Simulation summary

Ce2Ir7 (No. 166); r2SCAN; conventional cell volume (hexagonal axes): 953.6 Å³; number of atoms in the cell: 54
ZrTaTi2Si4 (No. 25); PET-OMat-S (machine-learned potential); conventional cell volume: 128.2 Å³; number of atoms in the cell: 8; volume per atom: 16.02 Å³
AgNCO (No. 11); r2SCAN+D3(BJ); conventional cell volume: 113.5 Å³; number of formula units Z: 2; volume per atom: 14.19 Å³
C14H14O2S2 (No. 15); r2SCAN+rVV10; conventional cell volume (Z = 4): 1224 Å³
Li2Cr2O7 (No. 43); r2SCAN+rVV10; conventional cell volume (88 atoms): 1078 Å³; volume per atom: 12.25 Å³
BaSr2Ga (P4/mmm); r2SCAN; conventional cell volume: 174.9 Å³; number of formula units Z: 1
Cd2SnMgO4 (Pmm2); PBE; conventional cell volume (8 atoms): 131.2 Å³
Zr4Al (No. 87); HSE06; conventional cell volume: 217.1 Å³; number of atoms in the cell: 10; volume per atom: 21.71 Å³
Ti2PbSnO6 (Pmm2); PBE; conventional cell volume: 205.4 Å³; number of formula units Z: 1
Ac2Al2I (No. 194); r2SCAN+rVV10; conventional cell volume: 321.6 Å³; number of formula units Z: 2; volume per atom: 32.16 Å³
TmCo5Sb (No. 62); PBE; conventional cell volume (Z = 4): 395.9 Å³; volume per atom: 14.14 Å³
SnBiSbTe4 (No. 160); rev-vdW-DF2; conventional cell volume (hexagonal axes): 700.3 Å³; number of formula units Z: 3
CaMg3Ti4N8 (No. 1); PBEsol; conventional cell volume: 203.1 Å³; number of formula units Z: 1
GaB2Sb3 (Imm2); MACE-MPA-0 (machine-learned potential); conventional cell volume (Z = 2): 257.9 Å³; volume per atom: 21.49 Å³
TiAl31Bi16Sb16 (No. 5); HSEsol; conventional cell volume (Z = 2): 3843 Å³; volume per atom: 30.02 Å³
Ta2Mn3Al (No. 65); PET-OMat-S (machine-learned potential); conventional cell volume: 166.1 Å³; number of atoms in the cell: 12
ZrHfCN (No. 119); HISS; conventional cell volume (16 atoms): 194.3 Å³
Ag3Co3Al (No. 160); EAM (force field); conventional cell volume (hexagonal axes): 305.6 Å³; number of formula units Z: 3
NbVF6 (No. 139); r2SCAN; conventional cell volume: 259.7 Å³; number of formula units Z: 2
LuZr3N4 (Pm-3m); WC; conventional cell volume: 96.01 Å³; number of formula units Z: 1; volume per atom: 12.00 Å³
Ni2Pd2Cu (No. 63); SevenNet-0 (machine-learned potential); conventional cell volume: 258.6 Å³; number of formula units Z: 4
Ni3Pt4 (No. 139); r2SCAN; conventional cell volume (Z = 2): 188.2 Å³; volume per atom: 13.44 Å³
SrZn2Ga2 (No. 129); MACE-MPA-0 (machine-learned potential); conventional cell volume: 209.4 Å³; number of atoms in the cell: 10
V3Pt5 (Amm2); PET-OMat-S (machine-learned potential); conventional cell volume: 233.9 Å³; number of formula units Z: 2; volume per atom: 14.62 Å³
K2HgGeSe4 (No. 121); HSE06; conventional cell volume (Z = 2): 457.1 Å³
LaRhPdSnSb (P4/nmm); r2SCAN; conventional cell volume: 222.3 Å³; number of atoms in the cell: 10
BaCa4O5 (No. 12); SevenNet-0 (machine-learned potential); conventional cell volume: 315.1 Å³; number of formula units Z: 2
B-Ta2O5; PBEsol; conventional cell volume: 334.7 Å³; number of atoms in the cell: 28
Ni2Cu2Sn3 (No. 38); PET-OMat-S (machine-learned potential); conventional cell volume (Z = 2): 242.2 Å³
ZrTiGe2 (No. 166); vdW-DF-cx; conventional cell volume (hexagonal axes): 224.4 Å³; number of formula units Z: 3; volume per atom: 18.70 Å³
ordered AlP0.25As0.75 (No. 38); LAK; conventional cell volume: 365.0 Å³; number of atoms in the cell: 16
Hg2GePbBi4 (I-4); HSE06; conventional cell volume (16 atoms): 597.4 Å³